Calculated properties

1. FeNi6Pd2 in C2/m: r²SCAN plasma frequency 5.53 eV, rms Fermi velocity 4.26 ×10⁵ m/s, resistivity times mean free path 9.16 ×10⁻¹⁶ Ω m², lowest plasma frequency 5.10 eV, highest plasma frequency 5.91 eV, resistivity times mean free path along best axis 8.62 ×10⁻¹⁶ Ω m²
2. MgAg6 in R-3m: r²SCAN plasma frequency 8.25 eV, rms Fermi velocity 12.7 ×10⁵ m/s, resistivity times mean free path 9.48 ×10⁻¹⁶ Ω m², lowest plasma frequency 8.01 eV, highest plasma frequency 8.36 eV, resistivity times mean free path along best axis 9.22 ×10⁻¹⁶ Ω m²
3. Ti4Mn3Pt in Pmmm: r²SCAN plasma frequency 3.89 eV, rms Fermi velocity 4.25 ×10⁵ m/s, resistivity times mean free path 15.3 ×10⁻¹⁶ Ω m², lowest plasma frequency 3.35 eV, highest plasma frequency 4.51 eV, resistivity times mean free path along best axis 11.1 ×10⁻¹⁶ Ω m²
4. Fe3NiPt4 in Pmma: r²SCAN plasma frequency 4.98 eV, rms Fermi velocity 5.37 ×10⁵ m/s, resistivity times mean free path 15.1 ×10⁻¹⁶ Ω m², lowest plasma frequency 4.91 eV, highest plasma frequency 5.04 eV, resistivity times mean free path along best axis 14.1 ×10⁻¹⁶ Ω m²
5. Pd2GaAl4 in R-3m: r²SCAN plasma frequency 6.97 eV, rms Fermi velocity 9.90 ×10⁵ m/s, resistivity times mean free path 10.4 ×10⁻¹⁶ Ω m², lowest plasma frequency 5.36 eV, highest plasma frequency 7.65 eV, resistivity times mean free path along best axis 8.85 ×10⁻¹⁶ Ω m²
6. Co3As in Cmcm: r²SCAN plasma frequency 4.61 eV, rms Fermi velocity 4.36 ×10⁵ m/s, resistivity times mean free path 12.3 ×10⁻¹⁶ Ω m², lowest plasma frequency 3.39 eV, highest plasma frequency 5.23 eV, resistivity times mean free path along best axis 9.04 ×10⁻¹⁶ Ω m²
7. Fr2EuAgBr6 in Fm-3m: r2SCAN+rVV10 plasma frequency 0.99 eV, rms Fermi velocity 1.72 ×10⁵ m/s, resistivity times mean free path 97.3 ×10⁻¹⁶ Ω m², spin polarisation of current 100 %
8. SrCu3Zn in Imma: r²SCAN plasma frequency 4.41 eV, rms Fermi velocity 5.59 ×10⁵ m/s, resistivity times mean free path 15.0 ×10⁻¹⁶ Ω m², lowest plasma frequency 3.67 eV, highest plasma frequency 4.89 eV, resistivity times mean free path along best axis 12.6 ×10⁻¹⁶ Ω m²
9. ScNiPtZn in F-43m: r²SCAN plasma frequency 6.01 eV, rms Fermi velocity 5.98 ×10⁵ m/s, resistivity times mean free path 8.51 ×10⁻¹⁶ Ω m²
10. BaSrIn2 in Fm-3m: r²SCAN plasma frequency 4.01 eV, rms Fermi velocity 6.08 ×10⁵ m/s, resistivity times mean free path 20.4 ×10⁻¹⁶ Ω m²
11. PtAsP in P21/c: r²SCAN plasma frequency 1.00 eV, rms Fermi velocity 3.80 ×10⁵ m/s, resistivity times mean free path 200 ×10⁻¹⁶ Ω m², lowest plasma frequency 0.88 eV, highest plasma frequency 1.09 eV, resistivity times mean free path along best axis 176 ×10⁻¹⁶ Ω m²
12. Nb2CrPt9 in P4/mmm: r²SCAN plasma frequency 2.58 eV, rms Fermi velocity 3.79 ×10⁵ m/s, resistivity times mean free path 33.0 ×10⁻¹⁶ Ω m², lowest plasma frequency 2.04 eV, highest plasma frequency 2.81 eV, resistivity times mean free path along best axis 28.7 ×10⁻¹⁶ Ω m²
13. W2Mo3Si3 in Ibam: r²SCAN plasma frequency 3.48 eV, rms Fermi velocity 3.78 ×10⁵ m/s, resistivity times mean free path 16.2 ×10⁻¹⁶ Ω m², lowest plasma frequency 3.33 eV, highest plasma frequency 3.63 eV, resistivity times mean free path along best axis 14.8 ×10⁻¹⁶ Ω m²
14. Ca2GaAl2 in C2/m: r²SCAN plasma frequency 3.01 eV, rms Fermi velocity 4.87 ×10⁵ m/s, resistivity times mean free path 27.8 ×10⁻¹⁶ Ω m², lowest plasma frequency 2.00 eV, highest plasma frequency 3.99 eV, resistivity times mean free path along best axis 15.6 ×10⁻¹⁶ Ω m²
15. ZrPt3Si2 in C2/m: r²SCAN plasma frequency 1.84 eV, rms Fermi velocity 2.80 ×10⁵ m/s, resistivity times mean free path 43.3 ×10⁻¹⁶ Ω m², lowest plasma frequency 1.45 eV, highest plasma frequency 2.31 eV, resistivity times mean free path along best axis 27.9 ×10⁻¹⁶ Ω m²
16. YNi2RuGa4 in R-3m: r²SCAN plasma frequency 4.00 eV, rms Fermi velocity 4.80 ×10⁵ m/s, resistivity times mean free path 15.6 ×10⁻¹⁶ Ω m², lowest plasma frequency 2.30 eV, highest plasma frequency 4.62 eV, resistivity times mean free path along best axis 11.8 ×10⁻¹⁶ Ω m²